Simulation summary

| Formula | Symmetry | Theory | Refractive index n (λ → ∞) | ε_inf | 589 nm refractive index | Long-wavelength birefringence | Optical anisotropy Δn (589 nm) | Direct absorption edge (α = 1 μm⁻¹) [eV] |
|---|---|---|---|---|---|---|---|---|
| Ca4BiTe2I | #139 | r2SCAN shifted to the HSE06 gap + spin-orbit coupling | 2.61 | 6.84 | 2.94 | 0.019 | 0.045 | 1.50 |